First-principles data

La2NiGaO6 (P21/c, #14) by r2SCAN+U -> main component V_zz of the EFG tensor at La -9.62 ×10²¹ V/m², La-site field-gradient asymmetry parameter 0.27, La quadrupolar coupling constant C_Q (absolute value) 47.9 MHz, highest nuclear quadrupole resonance frequency of lanthanum 10.2 MHz, main component V_zz of the EFG tensor at Ni -3.89 ×10²¹ V/m², Ni-site field-gradient asymmetry parameter 0.03
CuFeIO6 (Pc, #7) by r²SCAN -> main component V_zz of the EFG tensor at I -3.49 ×10²¹ V/m², I-site field-gradient asymmetry parameter 0.70, I quadrupolar coupling constant C_Q (absolute value) 58.0 MHz, highest nuclear quadrupole resonance frequency of iodine 16.1 MHz
V4Mn2Fe3 (P-3m1, #164) by r²SCAN -> main component V_zz of the EFG tensor at Mn -1.15 ×10²¹ V/m², Mn-site field-gradient asymmetry parameter 0.00, Mn quadrupolar coupling constant C_Q (absolute value) 9.20 MHz, highest nuclear quadrupole resonance frequency of manganese 2.76 MHz
YbPb3 (Pm-3m) by r²SCAN -> main component V_zz of the EFG tensor at Yb 0.00 ×10²¹ V/m², main component V_zz of the EFG tensor at Pb 30.1 ×10²¹ V/m², Pb-site field-gradient asymmetry parameter 0.00
BaCa3Ni (Pmn21, #31) by r2SCAN+rVV10 -> main component V_zz of the EFG tensor at Ba 1.84 ×10²¹ V/m², Ba-site field-gradient asymmetry parameter 0.07, Ba quadrupolar coupling constant C_Q (absolute value) 10.5 MHz, highest nuclear quadrupole resonance frequency of barium 5.25 MHz, main component V_zz of the EFG tensor at Ni 3.61 ×10²¹ V/m², Ni-site field-gradient asymmetry parameter 0.14
Ac2PuO6 (Pnnm) by r2SCAN+U -> main component V_zz of the EFG tensor at Ac 30.8 ×10²¹ V/m², Ac-site field-gradient asymmetry parameter 0.36
YSc2ZrO (P4/mmm, #123) by r²SCAN -> main component V_zz of the EFG tensor at Y -4.29 ×10²¹ V/m², Y-site field-gradient asymmetry parameter 0.25, main component V_zz of the EFG tensor at Sc -2.76 ×10²¹ V/m², Sc-site field-gradient asymmetry parameter 0.08, Sc quadrupolar coupling constant C_Q (absolute value) 14.7 MHz, highest nuclear quadrupole resonance frequency of scandium 3.14 MHz
TaNb2 (I4/mmm) by r²SCAN -> main component V_zz of the EFG tensor at Ta 1.39 ×10²¹ V/m², Ta-site field-gradient asymmetry parameter 0.00, Ta quadrupolar coupling constant C_Q (absolute value) 106 MHz, highest nuclear quadrupole resonance frequency of tantalum 22.8 MHz, main component V_zz of the EFG tensor at Nb -0.41 ×10²¹ V/m², Nb-site field-gradient asymmetry parameter 0.00
MgPd4Zn2Ge (P4/mmm, #123) by r²SCAN -> main component V_zz of the EFG tensor at Mg -0.12 ×10²¹ V/m², Mg-site field-gradient asymmetry parameter 0.00, Mg quadrupolar coupling constant C_Q (absolute value) 0.578 MHz, highest nuclear quadrupole resonance frequency of magnesium 0.173 MHz, main component V_zz of the EFG tensor at Pd 0.65 ×10²¹ V/m², Pd-site field-gradient asymmetry parameter 0.38
Ca2Ir2ZnSn3 (Cm, #8) by r²SCAN -> main component V_zz of the EFG tensor at Zn 6.19 ×10²¹ V/m², Zn-site field-gradient asymmetry parameter 0.16, Zn quadrupolar coupling constant C_Q (absolute value) 18.3 MHz, highest nuclear quadrupole resonance frequency of zinc 5.45 MHz
Mg6InSn (P4/mmm) by r²SCAN -> main component V_zz of the EFG tensor at In -1.94 ×10²¹ V/m², In-site field-gradient asymmetry parameter 0.00, In quadrupolar coupling constant C_Q (absolute value) 36.3 MHz, highest nuclear quadrupole resonance frequency of indium 6.05 MHz, main component V_zz of the EFG tensor at Sn 1.25 ×10²¹ V/m², Sn-site field-gradient asymmetry parameter 0.00
Y2PtB10 (Pbam, #55) by r²SCAN -> main component V_zz of the EFG tensor at Y -1.12 ×10²¹ V/m², Y-site field-gradient asymmetry parameter 0.58